Computed values

| crystal | symmetry | functional | remark | magnetic moment [μB per formula unit] |
|---|---|---|---|---|
| orthorhombic Nb7O8 | Cmmm | r²SCAN | - | 0.00 |
| tetragonal CuFeO2 | I-42d | r2SCAN+U | - | 0.00 |
| tetragonal Mn2B | I4/mcm | r2SCANh | in its own antiferromagnetic order | 0.00 |
| cubic CoAu3 | Pm-3m | PBEsol | not the ground state | 1.87 |
| monoclinic NiC2N2SeS | Cm | LDA+U | another spin order may be lower | 2.00 |
| cubic PrB6 | Pm-3m | r²SCAN | not the ground state | 2.42 |
| triclinic TaSeS3 | P-1 | r2SCAN+rVV10 | - | 0.00 |
| hexagonal Na2Te2 | P63/mmc | r2SCAN+rVV10 | - | 0.00 |
| triclinic Pb2HgBr6 | P-1 | rev-vdW-DF2 | - | 0.00 |
| MnPd3Ge2 | Pnma | r²SCAN | the magnetic order is undecided | 3.97 |
| La2MnFeO6 | R-3 | PBE+U | not the ground state | 1.0 |
| tetragonal KTiO2 | I-42d | r2SCAN+U | - | 0.00 |
| tetragonal VO(AsO4) | P4/n | r²SCAN | - | 0.00 |
| monoclinic Ca4GeBr5 | C2/m | r2SCAN+rVV10 | - | 0.17 |
| gamma-Sb2O3 | - | r²SCAN | - | 0.00 |
| BaReO3 | C2/m | r²SCAN | - | 0.00 |
| orthorhombic Ga2TiO5 | Pnma | r²SCAN | - | 0.00 |
| monoclinic Sc2Ti3Sn4 | P21/c | r²SCAN | - | 2.46 |
| orthorhombic CoPd7B4 | Amm2 | v2-sregTM | another spin order may be lower | 0.96 |
| tetragonal Y12InAl7 | I4/mcm | r²SCAN | - | 0.00 |
| tetragonal SrAg2Bi2 | P4/nmm | PBEsol | - | 0.00 |
| triclinic RbCrBr3 | P-1 | r2SCAN+U+rVV10 | - | 0.00 |
| trigonal CdIBr | P3m1 | r2SCAN+rVV10 | - | 0.00 |
| NiAg | R-3m | PBE | - | 0.22 |
| hexagonal AgAlO2 | P63/mmc | r²SCAN | - | 0.00 |
| trigonal SrCo2F6 | P-31m | HSE06 | the magnetic order is undecided | 6.00 |
| monoclinic LaYIrO5 | C2/m | HSE06 | the magnetic order is undecided | 1.00 |
| KLiTiO3 | C2/c | r²SCAN | - | 0.00 |
| Hf2CrMn3 | R-3m | TM | doubtful | 2.43 |
| Ce2SF4 | R-3m | r2SCAN+U | - | 2.00 |
| orthorhombic NaSCN | Pnma | r²SCAN | - | 0.00 |
| cubic antiperovskite K3OCl | - | r²SCAN | - | 0.00 |